Computed values

With SevenNet-0 (machine-learned potential), we obtain for CuAlO2 (space group R-3m) a volume of the conventional unit cell (hexagonal axes, Z = 3) of 111.9 Å³.